compound  space group  method  total spin moment [μB per formula unit]
KBa3Mn6Ga2As8  #164  r²SCAN  0.00